DFT results

At the r2SCAN with HSE06 band edges level, a N vacancy defect in Mg3CaGeN4 in No. 8 (site 2a at 0.73 0 0.33, in equilibrium with the phases into which the crystal would decompose) (remark: further charges may be stable) shows a midgap formation energy of 1.55 eV.
At the r2SCAN with HSE06 band edges level, Co replacing In in InAgS2 in No. 166 (in the growth that favours it most) shows a midgap formation energy of 0.97 eV.
At the r2SCAN with HSE06 band edges level, a Ni-on-Sb antisite in NiAgSbS3 in No. 19 (in the growth that favours it most) shows a midgap formation energy of 1.17 eV.
According to r2SCAN with HSE06 band edges, Li replacing Ca in Ga2Ca3N4 in No. 15 (site 4e at 0 0.1 0.25, in the growth that favours it most) has a midgap formation energy of 0.58 eV.
At the r2SCAN with HSE06 band edges level, a Sc vacancy defect in Sc2C3N6 in No. 167 (in equilibrium with the phases into which the crystal would decompose) shows a midgap formation energy of 4.81 eV.
At the r2SCAN with HSE06 band edges level, the Te self-interstitial in CaTe2O5 in No. 14 (in the growth that favours it most) shows a midgap formation energy of 3.01 eV.
According to r2SCAN with HSE06 band edges, an O vacancy defect in Na2Te2O5 in No. 15 (site 8f at 0.25 0.25 0.37, in the growth that favours it most) (remark: further charges may be stable) has a midgap formation energy of 1.37 eV.
At the r2SCAN+rVV10 with HSE06 band edges level, the Te self-interstitial in antifluorite K2Te (in the growth that favours it most) (remark: further charges may be stable) shows a midgap formation energy of 1.28 eV.
According to r2SCAN+rVV10 with HSE06 band edges, a P-on-As antisite in Ca8AsP3I4 in No. 166 (in the growth that favours it most) has a midgap formation energy of 0.01 eV.
At the r2SCAN+rVV10 with HSE06 band edges level, Mg replacing In in In2Zn3Se6 in No. 146 (site 3a at 0 0 0.16, in the growth that favours it most) (remark: further charges may be stable) shows a midgap formation energy of 0.42 eV.
According to r2SCAN with HSE06 band edges, Cl replacing O in MgKP3O9 in No. 188 (site 12l at 0.07 0.41 0.12, in the growth that favours it most) has a midgap formation energy of 1.85 eV.
At the r2SCAN with HSE06 band edges level, a Cu-on-Ca antisite in CuCaAs in No. 194 (in the growth that favours it most) shows a midgap formation energy of 0.42 eV.
According to r2SCAN with HSE06 band edges, La replacing Ca in Ca4GeP4 in No. 137 (in the growth that favours it most) (remark: further charges may be stable) has a midgap formation energy of 0.18 eV.
According to r2SCAN with HSE06 band edges, the H interstitial in SnCaF6 in No. 148 (in the growth that favours it most) has a midgap formation energy of 0.35 eV.
At the r2SCAN with HSE06 band edges level, Mg replacing Na in Suzuki phase CdNa6Cl8 (in the growth that favours it most) (remark: further charges may be stable) shows a midgap formation energy of -0.14 eV.
At the r2SCAN+rVV10 with HSE06 band edges level, Sb vacancy in Ga4SbAs3 in P-43m (in the growth that favours it most) (remark: further charges may be stable) shows a midgap formation energy of 2.57 eV.
At the r2SCAN with HSE06 band edges level, P replacing S in orthorhombic FeS2 (in the growth that favours it most) (remark: further charges may be stable) shows a midgap formation energy of 0.27 eV.
According to r2SCAN with HSE06 band edges, Cl replacing O in In2TeO6 in No. 150 (site 6g at 0.22 0.46 0.71, in the growth that favours it most) (remark: further charges may be stable) has a midgap formation energy of 1.05 eV.
According to r2SCAN with HSE06 band edges, a Ba vacancy defect in B8 BaO (in the growth that favours it most) has a midgap formation energy of 0.28 eV.
According to r2SCAN+rVV10 with HSE06 band edges, vanadium replacing In in InCd2AgSe4 in No. 121 (in the growth that favours it most) has a midgap formation energy of 0.77 eV.
According to r2SCAN with HSE06 band edges, the Sc self-interstitial in ScY3O6 in No. 36 (in the growth that favours it most) (remark: further charges may be stable) has a midgap formation energy of -1.21 eV.
At the r2SCAN+rVV10 with HSE06 band edges level, Sn on In's site in In2TeSe2 in I41md (in the growth that favours it most) (remark: further charges may be stable) shows a midgap formation energy of 0.62 eV.
At the r2SCAN with HSE06 band edges level, the S self-interstitial in Cu2CaS2 in No. 164 (in the growth that favours it most) (remark: further charges may be stable) shows a midgap formation energy of 2.83 eV.
According to r2SCAN with HSE06 band edges, an In vacancy defect in In3PO4 in No. 173 (in the growth that favours it most) has a midgap formation energy of 0.11 eV.